Calculated properties

Task: estimate the r2SCAN result for ScAl4N5 (space group I-4m2) (-1.5% uniaxial strain along [100]).
Answer: c-axis lattice parameter 22.66 Å, density ρ 3.341 g/cm^3, mean distance to the closest neighbouring atom 1.913 Å, smallest first-neighbour distance of scandium 2.063 Å, maximum distance from Sc to its first-shell neighbors 2.066 Å and average strain perpendicular to the loading direction 0.362 %

Q: What does r2SCAN+rVV10 give for Rb2LaPaS4 (space group P2/m)?
A: The rubidium 4p occupation number per atom is 6.0, the barycentre of the filled part of the Rb 4p band referenced to the Fermi energy is -12.66 eV, the lanthanum 5d occupation number per atom is 1.8, the lanthanum 4f occupation number per atom is 0.2, the barycentre of the filled part of the La 4f band referenced to the Fermi energy is -3.38 eV and the protactinium 6d occupation number per atom is 2.3.

Q: What does r2SCAN give for NbNiP2 (space group Pnma)?
A: The absolute value of eQV_zz/h at the nickel nucleus is 10.5 MHz and the highest zero-field quadrupole resonance frequency of the Ni nuclei is 5.63 MHz.

Q: What does r2SCAN give for Ba2SrB18 (space group P4/mmm)?
A: The stiffness matrix element C11 is 409 GPa, the stiffness matrix element C12 is 22.1 GPa, the stiffness matrix element C13 is 22.6 GPa, the stiffness matrix element C33 is 407 GPa, the stiffness matrix element C44 is 101 GPa and the stiffness matrix element C66 is 104 GPa.

Task: estimate the r2SCAN result for BaAu6Sb4 (space group P-6).
Answer: L* value 80, color coordinate a* 1, yellowness (b*) 0.00 and chroma C* 1

Q: What does r2SCAN+U give for Mo(PO4)F (space group C2/m)?
A: The density ρ is 3.80 g/cm^3.

Q: What does r2SCAN+rVV10 shifted to the HSE06 gap give for C20H24As2Cl2O4S4 (space group P-1)?
A: The refractive index (589 nm, 14° from c) is 1.89, the refractive index at 589 nm in a direction 32° from the b axis is 1.93 and the refractive index at 589 nm in a direction 44° from the a axis is 2.08.

Q: What does r2SCAN+rVV10 give for sanguite (potassium trichlorocuprate(II)) (at 300 K)?
A: The lattice thermal conductivity κL of an individual 100 nm crystallite along the a axis is 0.54 W/m·K, the lattice thermal conductivity κL of an individual 100 nm crystallite along the b axis is 0.51 W/m·K and the grain-interior phonon thermal conductivity parallel to c at 100 nm grain size is 0.70 W/m·K.

Q: What does r2SCAN give for AcAg3F8 (space group Cm)?
A: The max. atomic-sphere spin moment ms is 0.42 μ_B.

Q: What does r2SCAN give for Zr2Ti4In3N3 (space group C2/c)?
A: The indium 5p occupation number per atom is 2.3, the barycentre of the filled part of the In 5p band referenced to the Fermi energy is -3.21 eV, the nitrogen 2p occupation number per atom is 4.1 and the barycentre of the filled part of the N 2p band referenced to the Fermi energy is -5.58 eV.

Task: estimate the r2SCAN with spin–orbit coupling result for negative charge carriers (e⁻) in BaV2O6 (barium metavanadate) (space group P-31m).
Answer: Seebeck coefficient at 600 K and a carrier concentration of 1e+18 cm⁻³ -750 μV K⁻¹, Seebeck coefficient at 600 K and a carrier concentration of 1e+19 cm⁻³ -551 μV K⁻¹, Seebeck coefficient at 600 K and a carrier concentration of 1e+20 cm⁻³ -353 μV K⁻¹ and Seebeck coefficient at 600 K and a carrier concentration of 1e+21 cm⁻³ -157 μV K⁻¹

Q: What does r2SCAN on a learned potential's paths give for Y diffusion via vacancies in gamma-yttrium pyrosilicate (ion charge: 3, path: the easiest)?
A: The E_mig is 1.64 eV.